- orthorhombic Y$_2$NiAg$_3$ in #25: DFT-r2SCAN interband ε$_2$ at 0.5 eV 59, interband ε$_2$ at 0.75 eV 52, interband ε$_2$ at 1 eV 36, interband ε$_2$ at 1.25 eV 24, interband ε$_2$ at 1.5 eV 20, interband ε$_2$ at 2 eV 13